Simulation summary

Compound	Symmetry	Theory	Magnetic moment [μB/atom]
NaCa2C6S2	R3m	DFT (r2SCAN)	0.00